Simulation summary

Calculations on the PtSi/6H-SiC (000-1) interface with r2SCAN yield an interface energy of 1.29 J/m².
Calculations on the HfSn/4H-SiC (0001) interface with r2SCAN yield an interface energy of 1.30 J/m².
Calculations on RhSi on Si(001), with segregated Pt with r2SCAN yield an interface energy of 0.99 J/m².
Calculations on the V/InP (001) interface with r2SCAN yield an interface energy of -0.54 J/m².
With r2SCAN, we obtain for the NiSi2/Si (110) interface, with Pt segregated at the interface an interface energy of 0.36 J/m².
Calculations on the Nb6C5/6H-SiC (000-1) interface with r2SCAN yield an interface energy of 1.51 J/m².
With r2SCAN, we obtain for Zr2Rh on GaAs(001) an interface energy of -0.44 J/m².
With r2SCAN, we obtain for the TiC/InGaAs2 (110) interface an interface energy of 0.85 J/m².
Calculations on the ErSi/Si (111) interface, with Be segregated at the interface with r2SCAN yield an interface energy of 1.04 J/m².
Calculations on the CoSn2/InAlAs2 (001) interface with r2SCAN yield an interface energy of 0.52 J/m².
Calculations on the ErSi/BP (001) interface with r2SCAN yield an interface energy of 0.71 J/m².
Calculations on the NbAu2/AlGaAs2 (110) interface with r2SCAN yield an interface energy of 1.15 J/m².
With r2SCAN, we obtain for the RhPb/β-Ga2O3 (100) interface an interface energy of 1.31 J/m².
With r2SCAN, we obtain for the NbSn2/ZnO (000-1) interface an interface energy of -0.55 J/m².
Calculations on the Mo5Si3/AlAs (110) interface with r2SCAN yield an interface energy of 1.75 J/m².
With r2SCAN, we obtain for the HfSi/diamond (111) interface an interface energy of 3.86 J/m².
Calculations on Mo2B on ZnO(0001) with r2SCAN yield an interface energy of 1.33 J/m².
Calculations on the WRh3/Ga2AsSb (110) interface with r2SCAN yield an interface energy of 0.31 J/m².
Calculations on the VPt2/SiGe (110) interface with r2SCAN yield an interface energy of -0.43 J/m².
With r2SCAN, we obtain for the V3Rh/InAlAs2 (110) interface an interface energy of 0.96 J/m².
Calculations on Zr on Ga2AsSb(001) with r2SCAN yield an interface energy of -1.74 J/m².
Calculations on the Os/InP (001) interface with r2SCAN yield an interface energy of 1.37 J/m².
With r2SCAN, we obtain for the Dy/InAlP2 (001) interface an interface energy of -2.91 J/m².
With r2SCAN, we obtain for the Au2Ga/BeTe (110) interface an interface energy of 0.46 J/m².
Calculations on the Os/AlGaSb2 (001) interface with r2SCAN yield an interface energy of 1.42 J/m².
Calculations on the OsB2/ZnO (0001) interface with r2SCAN yield an interface energy of 1.06 J/m².
Calculations on the V/diamond (111) interface with r2SCAN yield an interface energy of 1.69 J/m².
Calculations on the PtSn2/Ge (110) interface with r2SCAN yield an interface energy of 0.71 J/m².
With r2SCAN, we obtain for the GdSi/InGaP2 (001) interface an interface energy of -0.62 J/m².
Calculations on the La2Sb/ZnS (001) interface with r2SCAN yield an interface energy of -2.00 J/m².
With r2SCAN, we obtain for C49-TiSi2 on AlGaN2(000-1) an interface energy of 0.76 J/m².
With r2SCAN, we obtain for ScIr2 on c-BN(001) an interface energy of 2.69 J/m².